Simulation summary

Compound; Functional; Remark; n at 1550 nm
a-Si0.39S0.36Ge0.25; r2SCAN with HSE06's shift; a learned potential made the glass; 3.055
a-Se0.54Te0.25Si0.15Ge0.06; r2SCAN with HSE06's shift; a learned potential made the glass; 2.700
a-Te0.75Sb0.18Ge0.07; r2SCAN with HSE06's shift; a learned potential made the glass; 5.006
a-Se0.55Te0.25Ge0.2; r2SCAN with HSE06's shift; a learned potential made the glass; 2.937
a-Se0.58Sb0.24As0.18; r2SCAN with HSE06's shift; a learned potential made the glass; 3.115
a-As0.42Se0.37Ge0.21; r2SCAN with HSE06's shift; a learned potential made the glass; 3.238
a-Sb0.55Se0.19Te0.17As0.09; r2SCAN with HSE06's shift; a learned potential made the glass; 5.364
a-Se0.6Ge0.31Te0.09; r2SCAN with HSE06's shift; a learned potential made the glass; 2.618